DFT results

| formula | space group | method | E_onset (direct absorption, α = 1/μm) [eV] | calculated onset energy in excess of the band gap Eg [eV] | E_onset (direct absorption, α = 10/μm) [eV] | α_dir(589 nm) [per μm] | ideal solar cell efficiency for a 0.5 μm thick absorber with direct absorption only [%] |
|---|---|---|---|---|---|---|---|
| RbAuH3 | I4/mmm | r²SCAN shifted to the HSE06 gap | 3.16 | 0.02 | 3.20 | 0.00 | 3.1 |
| La2HfO5 | C2/c | r²SCAN shifted to the HSE06 gap | 5.27 | 0.42 | 5.92 | 0.00 | 0.0 |
| C4H5BrN2S | Pca21 | r²SCAN+rVV10 shifted to the HSE06 gap | 3.19 | 0.06 | 3.22 | 0.00 | 2.8 |
| CsPb(BF4)Br2 | P-4m2 | r²SCAN shifted to the HSE06 gap + spin-orbit coupling | 2.88 | 0.16 | 2.94 | 0.00 | 5.6 |
| C22H12F8N6NiO2 | P-1 | r²SCAN+rVV10 shifted to the HSE06 gap | 2.88 | 0.01 | 2.90 | 0.00 | 5.3 |
| Rb2ReBr5F | I4mm | r²SCAN+rVV10 shifted to the HSE06 gap | 3.21 | 0.47 | 3.25 | 0.00 | 2.0 |
| rubicline (RbAlSi3O8) | - | r²SCAN shifted to the HSE06 gap | 7.76 | 0.96 | 8.82 | 0.00 | 0.0 |
| K2MnSnCl6 | P-1 | r²SCAN+U+rVV10 shifted to the HSE06 gap | 3.92 | 0.19 | 4.20 | 0.00 | 0.1 |
| K3NaMg2Cl8 | P-3m1 | r²SCAN+rVV10 shifted to the HSE06 gap | 6.40 | 0.11 | 7.24 | 0.00 | 0.0 |
| PbGeF6 | R-3 | r²SCAN shifted to the HSE06 gap + spin-orbit coupling | 6.51 | 0.11 | 6.59 | 0.00 | 0.0 |
| RbNaCN2 | P2/c | r²SCAN shifted to the HSE06 gap | 5.07 | 0.88 | 5.55 | 0.00 | 0.0 |
| Sr2Zn7F18 | P-1 | r²SCAN shifted to the HSE06 gap | 7.51 | 0.84 | 8.33 | 0.00 | 0.0 |
| C14H6AgN7O3 | Cm | r²SCAN+rVV10 shifted to the HSE06 gap | 3.23 | 0.42 | 3.32 | 0.00 | 2.8 |
| K3GaH6 | Cmc21 | r²SCAN shifted to the HSE06 gap | 4.59 | 0.16 | 4.86 | 0.00 | 0.0 |
| FrPbCl3 | P4/mbm | r²SCAN+rVV10 shifted to the HSE06 gap | 2.99 | 0.12 | 3.79 | 0.00 | 5.0 |
| Mn(SO2)2(AsF6)2 | Fdd2 | r²SCAN+U shifted to the HSE06 gap | 4.36 | 0.07 | 5.42 | 0.00 | 0.0 |
| Na2Y(CO3)2(OH) | C2/c | r²SCAN+rVV10 shifted to the HSE06 gap | 6.84 | 0.12 | 8.12 | 0.00 | 0.0 |
| ordered Ba0.5Ca0.5F2 | I41/amd | r²SCAN shifted to the HSE06 gap | 9.04 | 0.30 | 9.58 | 0.00 | 0.0 |
| ZnMnF6 | P-31c | r²SCAN+U shifted to the HSE06 gap | 4.90 | 0.10 | 5.05 | 0.00 | 0.0 |
| Li2AlF5 | Cmcm | r²SCAN shifted to the HSE06 gap | 10.43 | 0.39 | 10.86 | 0.00 | 0.0 |
| monazite-type BiPO4 | P21/c | r²SCAN shifted to the HSE06 gap | 5.46 | 0.13 | 5.94 | 0.00 | 0.0 |
| ZnMnAl4Se8 | C2 | r²SCAN shifted to the HSE06 gap | 3.42 | 0.19 | 4.10 | 0.00 | 1.7 |
| CaFe2Sb2(PO4)6 | R-3 | r²SCAN+U shifted to the HSE06 gap | 4.45 | 0.02 | 4.49 | 0.00 | 0.0 |
| C2H4LiO5P | P21/c | r²SCAN+rVV10 shifted to the HSE06 gap | 7.10 | 0.07 | 7.17 | 0.00 | 0.0 |